{"formula": "Ag3HgVO4", "sg": "P1", "case": "start: r²SCAN, carriers: holes", "xc": "G0W0@r²SCAN", "G₀W₀ quasiparticle hole mass in the direction of smallest mass [mₑ]": 0.55, "hole mass mh at the G_0W_0 level (max. over directions) [mₑ]": 1.38, "assured hole density-of-states effective mass (G0W0) [mₑ]": 1.02, "G0W0 Fermi surface complexity factor for holes": 1.3, "assured hole Fermi-surface complexity factor Nv*K* at the G₀W₀ level": 1.3}